* monoclinic CuScTe$_2$ in Cc: HSE06 total magnetization per formula unit 0.00 μB